First-principles data

DFT-r2SCAN run on Sc16O15 (space group R-3m), (10-11) surface, ending in half a plane of Sc over half a plane of O, 4 Sc, 4 O, 4 Sc and 4 O finished: vacuum work function = 3.23 eV
DFT-PBEsol run on LaTh3Cr8Si8 (space group P4/mmm), (001) surface finished: vacuum work function = 2.59 eV
DFT-r2SCAN run on Al2 Mn1 Ni3(01-12) (space group P-3m1), top layer Al2 Mn1 Ni3, then Al2 Mn1 Ni3 finished: vacuum work function = 4.73 eV
HSEsol run on Ga5 In1 Mg6(010) (space group C2/m), d_slab = 19.3 Å finished: vacuum work function = 3.85 eV
DFT-r2SCAN run on Fe3 Ga1 Ge2 Zr3(11-21) (space group P-62m), top layer FeGa, then Zr finished: vacuum work function = 4.23 eV
DFT-r2SCAN run on Al1 Cu1(021) (space group Pnma) finished: vacuum work function = 4.48 eV
DFT-r2SCAN run on Cr2 Cu5 O10(010) (space group P-1), top layer O (out of CuO), then O (out of CrO), Cr (out of CrO), O, Cu (out of CuO) and O finished: vacuum work function = 6.37 eV
DFT-r2SCAN run on Mg1 O6 Rh2 Sn1(0001) (space group R3), top layer Sn, then 3 O finished: vacuum work function = 4.77 eV
DFT-r2SCAN run on C1 Fe1 Ga1 Y2(110) (space group P4/mmm), top layer 2 Y, then FeGaC finished: vacuum work function = 3.22 eV
DFT-r2SCAN run on Fe2 Zn1(013) (space group Immm) finished: vacuum work function = 4.76 eV
DFT-r2SCAN run on Co1 Si1(010) (space group P21/c), spin-paired calculation finished: vacuum work function = 4.58 eV [measured: Co1 Si1 (P213): work function 4.87 eV (polycrystal)]
DFT-r2SCAN run on Cu1 La1(001) (space group Pnma), top layer Cu1 La1, then Cu1 La1 finished: vacuum work function = 2.71 eV